Calculated properties

According to PBEsol+DMFT, HfGa2-type Al2Ti ((001)-plane biaxial strain: +1.5%, cell clamped out of plane) has a max. long-lived d moment (PM state) of 0.105 Bohr magnetons, a largest instantaneous d-electron local moment of 1.651 Bohr magnetons and a quasiparticle mass renormalisation of 1.156.